{"formula": "tetragonal Nb7C", "sg": "I4/mmm", "xc": "r2SCAN+rVV10", "total magnetic moment per atom [Bohr magnetons per atom]": 0.00}
{"formula": "δ-aluminum oxyhydroxide", "sg": "Pmn21", "xc": "DFT-HSE06", "total magnetic moment per atom [Bohr magnetons per atom]": 0.00}